Computed values

Q: What does r²SCANh give for Ra2AcTaO6 [R3]?
A: The volume of the unit cell (hexagonal axes, Z = 3) is 536.1 Å³ and the volume per atom is 17.87 Å³.

Q: What does rev-vdW-DF2 give for WMoSe3Te [C2/m]?
A: The unit cell volume is 522.9 Å³, the number of formula units Z is 4 and the volume per atom is 21.79 Å³.